vdW-DF-cx run on GeSiO4 (space group Cmmm), +1.5% shear strain between [001] and [100] finished: energy relative to the unstrained cell = 1.270 meV/atom, shear stress = 3.086 GPa
PET-OMat-S (machine-learned potential) run on IrCr8 (space group I4/mmm), +3% uniaxial strain along [001] finished: energy relative to the unstrained cell = 10.09 meV/atom, uniaxial stress, positive in tension = 8.618 GPa